First-principles data

At the r²SCAN level, YMgIn2 intermetallic (P4/mmm) shows an elastic constant (C11) of 108 GPa, an elastic constant (C12) of 25.3 GPa, an elastic constant (C13) of 37.8 GPa, an elastic constant (C33) of 118 GPa, an elastic constant (C44) of 48.3 GPa and an elastic constant (C66) of 50.2 GPa.